Computed values

| Compound | Symmetry | Functional | Total magnetic moment per atom [μ_B/atom] |
|---|---|---|---|
| NaCrH4 | P-421m | r2SCAN | 0.00 |
| Ca1 Cu4 Zn1 | #187 | r2SCAN | 0.00 |